First-principles data

Compound & Space group & Theory & Result \\
\hline
InGa2As3 & Imm2, orthorhombic & GGA-PBEsol & unit cell volume (12 atoms) 292.5 Å³ \\
PdPtAu2 & R3m & r²SCAN & cell volume (hexagonal axes) 195.1 Å³; number of atoms in the cell 12 \\